First-principles data

Crystal	Symmetry	Case	Method	Remark	Result
ReFeF6	C2/m	-	HSE06 hybrid DFT	-	largest absolute integrated magnetization in any Fe atomic sphere 3.49 μB; largest absolute integrated magnetization in any Re atomic sphere 1.50 μB
Mo (110) [Im-3m] on HfO2 (10-1) [P21/c]	-	-	r2SCAN+rVV10	-	minimum distance across the interface d_min 2.01 angstrom; interface dipole potential 1.10 eV
B-Ta2O5	C2/c	Cl_{i} defect	HSE06 hybrid DFT	-	(+/-) charge transition level above the VBM 2.77 eV; (+/-) charge transition level below the CBM 1.93 eV
InPd2La	R-3m	-	r2SCAN meta-GGA	-	electronic density of states near the Fermi level (within about 0.2 eV) 0.513 states/eV per atom; average Fermi velocity 5.888 10⁵ m/s
Fe2Pd3Zn	P4/mmm	-	SevenNet-l3i5 (machine-learned potential)	-	cell volume per atom 14.1 A^3/atom
AlRhCe	Pnma	-	r2SCAN meta-GGA	-	G 32.3 GPa; elastic modulus 86.9 GPa; Poisson's ratio ν 0.35; calculated density 7.56 g/cm³; hydrostatic bulk modulus 92.7 GPa; elastic anisotropy (universal index) 0.32
Tl2AgAsSe4	P1	Pb_{Ag} defect, 1 in 4	HSE06 hybrid DFT	-	ΔE_sub 0.25 eV
Ni5V	F-43m	-	SevenNet-0 (machine-learned potential)	-	formation enthalpy 0.01 eV/atom
MgCa3Br8	R-3m	-	r2SCAN+rVV10	-	formation enthalpy -2.14 eV/atom
Ti2Pd3	Cmcm	-	r2SCAN meta-GGA	-	second-order elastic constant C11 259 GPa; second-order elastic constant C12 131 GPa; second-order elastic constant C13 111 GPa; second-order elastic constant C22 266 GPa; second-order elastic constant C23 129 GPa; second-order elastic constant C33 270 GPa
DyMnO3	P63cm	-	r2SCAN+U	-	shortest Mn–O bond length 1.87 angstrom; shortest Dy–O bond length 2.27 angstrom
Ta2Ti4C5	C2/m	-	r2SCAN meta-GGA	-	interband ε_2 at 3 eV 13; interband ε_2 at 5 eV 10
Hf5Ge3 (10-11) [P63/mcm]/PbTiO3 (210) [P4mm] interface	-	-	r2SCAN+rVV10 with HSE06 band edges	this method failed a lab check: a barrier's change between two metals on one substrate	barrier height Φ_Bn 0.31 eV; barrier height Φ_Bp 2.55 eV
Cu2O	Imma	-	r2SCAN meta-GGA	-	3d orbital population per Cu atom (occupied states) 9.6; occupied Cu 3d band center relative to the Fermi level -2.07 eV; 2p orbital population per O atom (occupied states) 5.2; occupied O 2p band center relative to the Fermi level -5.61 eV
TaHfCAs	P-3m1	-	r2SCAN meta-GGA	-	Ta quadrupolar coupling magnitude 294 MHz; frequency of the uppermost Ta NQR line 63.0 MHz; zz component of the As electric-field-gradient tensor in its principal axis system -2.78 ×10²¹ V/m²; η of the EFG at As 0.00; As quadrupolar coupling magnitude 20.9 MHz; frequency of the uppermost As NQR line 10.4 MHz
MoCs2Br5	P4/mmm	-	vdW-DF2	not the ground state	cell volume per atom 41.8 A^3/atom
interface of β-Ga0.5Al1.5O3 with β-Ga1.5Al0.5O3, strained to β-Ga1.5Al0.5O3 (001)	-	-	a dielectric-dependent hybrid + SOC	-	band offset CBM(β-Ga1.5Al0.5O3) − CBM(β-Ga0.5Al1.5O3) -0.936 eV; theoretical band gap of β-Ga0.5Al1.5O3 6.753 eV; theoretical band gap of β-Ga1.5Al0.5O3 5.547 eV
MnCo3Al2Ga2	P4/mmm	P4/mmm order with 25% unlike pairs	MACE-MPA-0 (machine-learned potential)	-	configurational energy relative to the ordered P4/mmm structure containing 8% unlike pairs 2.306 meV atom⁻¹
HfZrPdZn	P4mm	-	PET-OMat-S (machine-learned potential)	-	lowest zone-center optical phonon frequency (negative if imaginary) 93.07 cm⁻¹
IrZrSb	F-43m	-	r2SCAN meta-GGA	signs depend on the cell's orientation	electronic contribution to the Pockels coefficient r41 0.99 pm/V
Cs3CrBr6	P21/c	-	r2SCAN+U+rVV10	-	electron band mass 3.30 mₑ
PtY3Si3	C2/m	-	r2SCAN meta-GGA	-	D(E_F) 0.53 per eV per atom
W (110) [Im-3m] on ZnSe (110) [F-43m]	-	-	r2SCAN+rVV10	this method failed a lab check: work of separation	ideal work of separation 2.19 J/m2
cubic pyrochlore Sc2Ge2O7	-	-	r2SCAN meta-GGA	-	incompressibility 235 GPa